DFT results

formula  space group  case  experiment  theory  result
hexagonal close-packed Ni  -  -  Ni (Fm-3m): Sommerfeld coefficient = 7.28 mJ/(mol K²) (low temperature)  PBEsol+DMFT  Sommerfeld coefficient γ 28.43 mJ/(mol K²)
Ca2FeRhO6  P21/c  -  -  r2SCAN+U  energy above hull (E_hull) 7 meV per atom; total DOS at the Fermi energy 0.21 per eV per atom; unenhanced Sommerfeld coefficient γ 4.9 mJ/(mol K²); density 4.95 g/cm^3
Ti6ZnBi  P-6m2  -  -  DFT (r2SCAN)  energy above hull (E_hull) 57 meV per atom; cohesive energy per atom 4.09 eV per atom; total DOS at the Fermi energy 0.60 per eV per atom; unenhanced Sommerfeld coefficient γ 11.36 mJ/(mol K²); density 6.61 g/cm^3; ΔEf with SOC -0.089 eV per atom
orthorhombic Pr2SiO4Te  -  -  -  DFT (r2SCAN)  Cv (T = 50 K) 37.6 J/(mol K); Cv (T = 100 K) 80.8 J/(mol K); Cv (T = 200 K) 128.0 J/(mol K); Cv (T = 298 K) 153.6 J/(mol K); Cv (T = 600 K) 183.2 J/(mol K); Cv (T = 1000 K) 193.6 J/(mol K)
Sr2Pd3CuGe4  P-4m2  -  -  DFT (r2SCAN)  energy above hull (E_hull) 37 meV per atom; cohesive energy per atom 4.14 eV per atom; total DOS at the Fermi energy 0.44 per eV per atom; unenhanced Sommerfeld coefficient γ 10.3 mJ/(mol K²); density 7.22 g/cm^3
CuAg8  C2/m  -  -  DFT (r2SCAN)  energy above hull (E_hull) 41 meV per atom; cohesive energy per atom 2.94 eV per atom; total DOS at the Fermi energy 0.26 per eV per atom; unenhanced Sommerfeld coefficient γ 5.49 mJ/(mol K²); density 10.25 g/cm^3
SnTi2  -  (10-10) film, about 8 Å thick  -  PBEsol+DMFT  Sommerfeld coefficient γ 7.983 mJ/(mol K²)
ZnBi2O6  P-31m  -  -  DFT (r2SCAN)  vibrational entropy at 50 K 20.7 J/(mol K); vibrational entropy at 100 K 60.3 J/(mol K); vibrational entropy at 200 K 137.7 J/(mol K); vibrational entropy at 298 K 203.4 J/(mol K); vibrational entropy at 600 K 342.0 J/(mol K); vibrational entropy at 1000 K 451.8 J/(mol K)
Ti3Sb  Cmcm  -  -  DFT (r2SCAN)  energy above hull (E_hull) 20 meV per atom; cohesive energy per atom 4.57 eV per atom; total DOS at the Fermi energy 0.65 per eV per atom; unenhanced Sommerfeld coefficient γ 6.08 mJ/(mol K²); density 6.21 g/cm^3; ΔEf with SOC -0.422 eV per atom
SrB4S7  Pmn21  -  -  DFT (r2SCAN)  vibrational entropy at 50 K 16 J/(mol K); vibrational entropy at 100 K 55 J/(mol K); vibrational entropy at 200 K 145 J/(mol K); vibrational entropy at 298 K 224 J/(mol K); vibrational entropy at 600 K 400 J/(mol K); vibrational entropy at 1000 K 544 J/(mol K)
RuTi2Si2  Immm  -  -  PBEsol+DMFT  Sommerfeld coefficient γ 8.425 mJ/(mol K²)
InPtNiZr  F-43m  -  -  DFT (r2SCAN)  energy above hull (E_hull) 69 meV per atom; cohesive energy per atom 5.28 eV per atom; total DOS at the Fermi energy 0.67 per eV per atom; unenhanced Sommerfeld coefficient γ 6.32 mJ/(mol K²); density 11.32 g/cm^3; ΔEf with SOC -0.667 eV per atom